First-principles data

Ca2InS2I3 (C2/m, #12) by r²SCAN -> net spin moment 0.00 μ_B/atom
intermetallic BaPtCd (F-43m, #216) by r2SCAN+rVV10 -> net spin moment 0.00 μ_B/atom
barium calcium rhodium hydride (BaCaRh2H6) (P4mm, #99) by r²SCAN -> net spin moment 0.00 μ_B/atom
thallium silver telluride (TlAg3Te2) (C2/m, #12) by r2SCAN+rVV10 -> net spin moment 0.00 μ_B/atom
K3NaMnO3I2 (C2/m) by r2SCAN+rVV10 -> net spin moment 0.00 μ_B/atom
BiOBr (C2/m) by GGA-PBE -> net spin moment 0.00 μ_B/atom
scandium gallium nitride (Sc2Ga3N5) (P3m1, #156) by r²SCAN -> net spin moment 0.00 μ_B/atom
potassium sodium aluminum arsenide (K2NaAlAs2) (Ibam, #72) by GGA-PBE -> net spin moment 0.00 μ_B/atom
Tl2CdSnTe4 (I-42m) by r2SCAN+rVV10 -> net spin moment 0.00 μ_B/atom
K2VO2(AsO4) (P2_1, #4) by r²SCAN -> net spin moment 0.00 μ_B/atom
table salt (NaCl) (R3m, #160) by r²SCAN -> net spin moment 0.00 μ_B/atom
Cu3Mn2O4F2 (C2/m, #12) by r2SCAN+rVV10 -> net spin moment 0.64 μ_B/atom